Pm-3m NdB6 (111) on an I41/amd Mo2N (001) substrate | r2SCAN+rVV10 | work of separation 2.31 J/m² | shortest distance across 1.58 Å | contact potential 0.293 eV
Pmc21 AlGaN2 (100) [wurtzite (11-20)] on a P-3m1 SrMg2As2 (0001) substrate | r2SCAN+rVV10 | work of separation 1.59 J/m² | shortest distance across 2.01 Å | interface dipole 1.13 eV
Pnma GeS (001) on a P-3m1 ThCu2P2 (0001) substrate | r2SCAN+rVV10 | work of separation 0.50 J/m² | shortest distance across 2.37 Å | interface dipole -0.50 eV
Fm-3m Rh (110) on a C2/c Ta6S (10-1) substrate | r2SCAN+rVV10 | work of separation 5.46 J/m² | shortest distance across 2.25 Å | contact potential 0.719 eV
Pm-3m CsBr(110) on P63mc CdS(11-20) | r2SCAN+rVV10 | work of separation 0.285 J/m² | shortest distance across 2.83 Å | interface dipole -1.20 eV
P-6m2 MoC (10-10) on a P63/mmc Os (10-10) substrate | r2SCAN+rVV10 | work of separation 5.68 J/m² | shortest distance across 1.92 Å | contact potential 0.390 eV
Fd-3m Ti2C (110) on a R-3m RbDyS2 (10-14) substrate | r2SCAN+rVV10 (remark: this method failed a lab check: work of separation) | work of separation 1.40 J/m²
Fm-3m HoTe (100) on an I-42d ZnSnAs2 (100) substrate | r2SCAN+rVV10 (remark: this method failed a lab check: work of separation) | work of separation 0.97 J/m²
I41/a BaMoO4 (112) on a P-3m1 Ge2As2Te5 (0001) substrate | r2SCAN+rVV10 | work of separation 0.41 J/m² | shortest distance across 2.82 Å | interface dipole -0.06 eV
Fm-3m TaC (100) on a R-3c Al2O3 (01-12) substrate | r2SCAN+rVV10 (remark: this method failed a lab check: work of separation) | work of separation 0.960 J/m²
Im-3m W (110) on an I4/mcm Ni2B (110) substrate | r2SCAN+rVV10 | work of separation 5.27 J/m² | shortest distance across 2.33 Å | contact potential 0.142 eV
Pnma Cd2GeAs4 (001) on a Pnna GeAsSe (001) substrate | r2SCAN+rVV10 | work of separation 0.30 J/m² | shortest distance across 3.37 Å | interface dipole 0.00 eV
F-43m CdSe(110) on Pca21 ZrO2(110) | r2SCAN+rVV10 | work of separation 0.76 J/m² | shortest distance across 2.16 Å | interface dipole 1.15 eV
NiAl (110)/La2O3 (0001) (A-type sesquioxide type) interface | r2SCAN+rVV10 (remark: this method failed a lab check: a work of adhesion's change between two substrates) | work of separation 1.05 J/m² | work of adhesion (at most twice the metal's surface energy) 1.05 J/m² | contact angle 118 degrees
I4/mmm TiAl3 (101) on a Fm-3m Mg2Sn (110) substrate | r2SCAN+rVV10 (remark: this method failed a lab check: work of separation) | work of separation 1.88 J/m²
I41/amd Sn(100) on P213 RhSi(100), fit 3 | r2SCAN+rVV10 | work of separation 1.66 J/m² | shortest distance across 2.65 Å | contact potential -0.455 eV
Fm-3m Pt(100) on I4/mmm Gd2BiO2(101), fit 4 | r2SCAN+rVV10 | work of separation 2.51 J/m² | shortest distance across 2.65 Å | contact potential 2.17 eV
F-43m ZnS (110) on a F-43m CuCl (110) substrate | r2SCAN+rVV10 | work of separation 0.869 J/m² | shortest distance across 2.18 Å | interface dipole -0.0461 eV
I4/mmm TiAl3 (101) on a P42/mnm MnF2 (101) substrate | r2SCAN+rVV10 (remark: this method failed a lab check: work of separation) | work of separation 1.16 J/m²
P4/nmm ZrSiS (001) on an I-42d ZnSnP2 (100) substrate | r2SCAN+rVV10 (remark: this method failed a lab check: work of separation) | work of separation 0.230 J/m²
I-4 Cu2ZnSnSe4 (100) on a P21/c Ca3WO6 (001) substrate | r2SCAN+rVV10 | work of separation 0.90 J/m² | shortest distance across 1.86 Å | interface dipole 1.88 eV
Cmcm Pd3S (110) on a Fd-3m TiW (110) [bcc (110)] substrate | r2SCAN+rVV10 | work of separation 4.33 J/m² | shortest distance across 2.31 Å | contact potential 0.85 eV
Fm-3m Rb2Te(111) on Pm-3m KMnF3(111), fit 2 | r2SCAN+rVV10 | work of separation 0.970 J/m² | shortest distance across 2.68 Å | interface dipole -1.43 eV
P63/mmc Mg (0001) on a Fm-3m Pb (111) substrate | r2SCAN+rVV10 | work of separation 1.09 J/m² | shortest distance across 3.08 Å | contact potential 0.244 eV